Computed values

At the PBEsol level, Ba2GeO4 [Pnma] shows a volume of 16.6 Å³ per atom.
According to r²SCAN with spin–orbit coupling, electrons in monoclinic Ba2Bi2S5 [C2/m] (remark: The undoped crystal's own electrons and holes change the coefficient by 10 μV/K or more up to 10¹⁸ per cm³ at 900 K, and the second set's often at heavier doping and lower temperature too. Those values hang on the gap, and on giving electrons and holes the same relaxation time. r2SCAN usually makes a gap too narrow. HSE06 gives these bands a gap of 1.28 eV) has a highest power factor over relaxation time (300 K) of 14 ×10¹⁰ W/(m K² s), a highest power factor over relaxation time (600 K) of 28 ×10¹⁰ W/(m K² s) and a highest power factor over relaxation time (900 K) of 38 ×10¹⁰ W/(m K² s).
At the HSE06 level, the Mo_W–O_Se complex in 2H-WSe2 shows a binding energy (positive if they attract) (Mo_W(0) + O_Se(0) → Mo_W–O_Se(0)) of -0.07 eV.
At the PET-OMAD-S (machine-learned potential) level, BaInCuS3 [Cmcm] shows an energy of formation of -1.04 eV per atom.
At the r2SCAN level, tetragonal BaIr2Si2 [I4/mmm] shows an energy of formation of -0.90 eV per atom.
According to r²SCAN+rVV10, a random alloy of GaSe0.104S0.896 [P63/mmc] has an energy of formation of -0.76 eV per atom.
According to r2SCAN, monoclinic K2Li2ZrSe4 [C2/m] has a mean Bader basin volume (K) of 21.9 Å³, a mean Bader basin volume (Li) of 3.5 Å³, a mean Bader basin volume (Zr) of 13.9 Å³ and a mean Bader basin volume (Se) of 38.9 Å³.
According to r2SCAN, scheelite EuVO4 (at T = 600 K) has a median free path (heat carriers) of 15 nm, a median speed (heat carriers) of 2.9 km/s and a median lifetime (heat carriers) of 4.1 ps.